Q: What does HISS give for orthorhombic MoAl3Cu2 in Imm2, #44?
A: The volume of the unit cell is 165.7 Å³, the number of atoms in the cell is 12 and the volume per atom is 13.81 Å³.